optB86b-vdW predicts that C6H8N2O2 (P21/c) (at 2 GPa) has a harmonic average of the effective mass of holes over crystal directions of 2.304 mₑ.
HSE12 gives monoclinic ScO2 (scandium oxide) (#12) ((001)-plane biaxial strain: -1.2%) (remark: doubtful) a harmonic average of the effective mass of holes over crystal directions of 2.264 mₑ.